First-principles data

* NbTe2(10-1)/BaI2(101) junction: r²SCAN+rVV10 (remark: this method failed a lab check: work of separation) work of interfacial separation 0.27 J/m^2
* tetragonal InAu5Ag4 (No. 123): DFT-r2SCAN reflectance at 450 nm 62 %, reflectance at 550 nm 84 %, reflectance at 633 nm 88 %, reflectance at 650 nm 89 %
* monoclinic Al3Pd2Y2 (No. 12): DFT-r2SCAN EFG tensor eigenvalue Vzz for Y -4.66 ×10²¹ V/m², ηQ(Y) 0.90, EFG tensor eigenvalue Vzz for Pd -4.86 ×10²¹ V/m², ηQ(Pd) 0.88, absolute value of the nuclear quadrupole coupling constant of palladium 77.5 MHz, highest nuclear quadrupole resonance frequency of palladium 20.9 MHz
* glassy Si0.57Y0.3Al0.13O1.785: DFT-r2SCAN (remark: a learned potential made the glass) static dielectric constant ε0 8.43
* monoclinic La6SbPSe4 (No. 12), lattice fixed to that of La6AsPSe4: DFT-PBEsol frequency of the lowest Γ-point optical mode (negative values denote imaginary frequencies) 79.50 1/cm
* hexagonal FeY6Te2 (No. 189): r²SCAN+rVV10 (remark: metallic, and in good metals electrons carry most of the heat) Pugh's ductility index (B/G) 1.91, compressional wave velocity 4.15 km/s, vt 2.31 km/s, average sound speed v_avg 2.57 km/s, ΘD 255 K, minimal lattice thermal conductivity (k_min) 0.54 W/m-K
* orthorhombic Rh5LaP2 (No. 71): DFT-r2SCAN shear modulus of elasticity 69.2 GPa, tensile modulus 185 GPa, Poisson's ratio ν 0.34, density 9.45 g/cm3, modulus of hydrostatic compression 187 GPa, universal anisotropy index A^U 1.7
* LaS(100)/BaMg2Sb2(0001) junction: r²SCAN+rVV10 closest atomic contact across the interface 2.55 Å, interface dipole -1.11 eV
* monoclinic NpLi3Se4 (No. 13): DFT-r2SCAN highest spin moment in any atom-centred sphere 2.62 μ_B
* rhombohedral PbMoB2O6 (No. 148): r²SCAN+U VB effective density of states at 300 K 2.3e+20 cm⁻³, spacing between the uppermost valence band and the next one of like spin 0.19 eV, energy separation between the spin-up and spin-down valence-band maxima 1.00 eV
* monoclinic Ni2Co5 (No. 12), (112) surface, Ni2Co5-terminated, with Ni2Co5 beneath: DFT-r2SCAN mean in-plane tensile surface stress 2.2 N/m
* CdSb2 (I4122), (110) surface: DFT-r2SCAN (remark: may be polar) surface formation energy 0.58 J/m^2
* rhombohedral distrontium nitride (No. 166): r²SCAN+rVV10 Fermi-level DOS projected onto Sr 4d orbitals (per eV per Sr atom) 0.25, Fermi-level DOS projected onto N 2p orbitals (per eV per N atom) 0.11
* tetragonal Tl2AcO (No. 129): r²SCAN+rVV10 calculated band gap Eg 0.00 eV
* rhombohedral Ir2Nb3Zr3 (No. 155): WC DOS near EF (about ±0.2 eV) 0.818 states/eV per atom
* Ruddlesden-Popper Cr2Sr3O7 (No. 139): r²SCAN+U Pugh's ductility index (B/G) 1.83, compressional wave velocity 6.91 km/s, vt 3.88 km/s, average sound speed v_avg 4.32 km/s, ΘD 558 K, minimal lattice thermal conductivity (k_min) 1.5 W/m-K